DFT results

At the r2SCAN+D4 level, triclinic N1 O7 Sb1 Te1 (space group P1) shows a magnetic moment of 0.00 μB/formula unit. At the r2SCAN meta-GGA level, Pa2O4S (space group Cmmm) shows a total magnetic moment of 0.00 μB/formula unit.